First-principles data

r2SCAN predicts that Al₃Mo₁₂Ni in No. 47 has a states at the Fermi level of 0.50 per eV per atom.
PET-MAD-S 1.6 (machine-learned potential) gives LaAgF4 in P4/mmm a lowest optical phonon at the zone centre (negative if imaginary) of 78.32 cm⁻¹.
r2SCAN shifted to the HSE06 gap gives Li3LaPu2S6 in C2/m a calculated onset above band gap of 0.09 eV, an onset of direct absorption at 10 per μm of 3.26 eV, a direct absorption at 589 nm of 0.00 per μm and an efficiency of an ideal solar cell 0.5 μm thick by direct absorption of 11.0 %.
r2SCAN predicts that HfNTiZn (001) in No. 63 has a work function of 3.76 eV.
r2SCAN gives NS₄Y₅ in No. 139 a unscreened plasma energy of free electrons of 5.08 eV, a least unscreened plasma energy over polarisations of 3.80 eV, a lowest plasmon of 2.68 eV, a width of clear window above plasmon of 0.20 eV, a plasmonic quality −ε1/ε2 at 633 nm of 1.6 and a sunlight absorbed by an opaque piece of 35 %.
r2SCAN+D4 predicts that Ga₂SbSe₂ in No. 166 has a shear modulus of 16 GPa and a Young's modulus of 39 GPa.
r2SCAN gives O₁₁Sr₆Ta₂ in No. 1 (remark: signs depend on the cell's orientation) a second-harmonic coefficient (d22) of 0.60 pm/V, a second-harmonic coefficient (d23) of -0.54 pm/V, a second-harmonic coefficient (d12) of 0.23 pm/V, a second-harmonic coefficient (d11) of 0.20 pm/V, a second-harmonic coefficient (d16) of 0.19 pm/V and a second-harmonic coefficient (d32) of -0.13 pm/V.
PBEsol gives STe₃Tl₂Y₂ in No. 8 a hole mass (harmonic mean over directions) of 0.387 m_e, a shear modulus (Hill average) of 21.88 GPa, a Young's modulus (Hill average) of 54.66 GPa, a highest zone-centre vibration of the computed cell of 226.9 cm⁻¹, an energy of mixing from YTlTe2 and YTlS2 in the R-3m structure of 11.79 meV/atom and a Poisson's ratio (Hill average) of 0.249.
HSE06 gives LaYO3 in P6/mmm a calculated smallest direct gap of 3.165 eV.
r2SCAN predicts that BiNaO₆Sr₃ in No. 167 has a mean Bader basin volume (Na) of 8.3 Å³, a mean Bader basin volume (Sr) of 17.1 Å³, a mean Bader basin volume (Bi) of 12.1 Å³ and a mean Bader basin volume (O) of 16.1 Å³.
HSE06 gives KNaSi₂ in No. 142 a calculated band gap of 1.31 eV.
HSE06 predicts that Cu on Sr's site in cubic SrTiO3 in Pm-3m (remark: The perfect crystal gains by a distortion that a defect or a carrier set off in another calculation, so it is probably unstable at 0 K, and these numbers are for the undistorted form) has a transition level above valence band (+1/0) of 0.95 eV, a transition level below conduction band (+1/0) of 2.39 eV, a transition level above valence band (0/-1) of 2.48 eV and a transition level below conduction band (0/-1) of 0.85 eV.
r2SCAN predicts that the (010) surface of Sr2MgN2 in Ibam (ending in Sr over N) has an empty surface states below conduction bottom of 0.52 eV and a tensile surface stress averaged over directions of 1.7 N/m.
r2SCAN+U gives Va_O⁰ in distorted infinite-layer CaFeO₂ (O-rich chemical potentials) a change of net moment of 0.0 μB.
HSEsol predicts that Cs₂Se₈Sn₃Zn in No. 19 has a formation energy of -0.77 eV/atom.
HSE06 predicts that the (11-20) surface of Au2Cu3InSn6 in R-3 (7.5 Å film) (remark: doubtful: it includes the strain energy of another functional's geometry) has a surface energy of 0.61 J/m2.
WC predicts that BaAuGe3 in I4mm (on the lattice of BaIrGe3) has a density of states within about 0.2 eV of the Fermi level of 0.225 states/eV per atom.
HSE06 predicts that MgZn5Se6 in P-62m has a calculated band gap of 1.20 eV.
r2SCAN+rVV10 gives Bi₂S₃(100) on top of Si(110) a work of separation of 1.23 J/m², a shortest distance across of 2.16 Å and an interface dipole of -0.856 eV.
HSE06 predicts that the (010) surface of Ca3TeO6 in P21/c (ending in O over O and CaO, from the bulk band edges) has a surface ionization energy of 7.51 eV.
r2SCAN + spin-orbit coupling gives Ag₂S₄SnSr in No. 23 (remark: The undoped crystal's own electrons and holes change the coefficient by 10 μV/K or more up to 10¹⁸ per cm³ at 600 K and up to 10¹⁹ at 900 K, and the second set's often at heavier doping and lower temperature too. Those values hang on the gap, and on giving electrons and holes the same relaxation time. r2SCAN usually makes a gap too narrow. HSE06 gives these bands a gap of 1.11 eV) a undoped Seebeck coefficient with scattering by density of states (300 K) of -475 μV/K, a undoped Seebeck coefficient with scattering by density of states (600 K) of -256 μV/K and a undoped Seebeck coefficient with scattering by density of states (900 K) of -170 μV/K.
r2SCAN + spin-orbit coupling predicts that conduction-band electrons in CuS₂Y in No. 19 has a highest power factor over relaxation time (with a coefficient of at least 100 microvolt per K, 300 K) of 3.5 ×10¹⁰ W/(m K² s).
r2SCAN+rVV10 shifted to the HSE06 gap predicts that C₁₅H₁₃Cl₄N₃Zn in No. 44 has a refractive index at long wavelengths of 1.80, an electronic permittivity of 3.22, a refractive index at 589 nm of 1.86, a birefringence at long wavelengths of 0.385, a birefringence at 589 nm of 0.457 and a Abbe number of 16.
HSE06 + spin-orbit coupling gives In0.875Al0.125As/MgS0.5Te0.5 on MgS0.5Te0.5(110) (remark: this method failed a lab check: barrier for electrons) an electron barrier from the first layer into the second of 1.374 eV.